{"compound": "W4Se3STe4", "space_group": "Cm, monoclinic", "method": "DFT-LDA", "remark": "doubtful: it includes the strain energy of another functional's geometry", "mixing energy relative to WSeTe and WSTe in the Pm structure [meV/atom]": 1.870}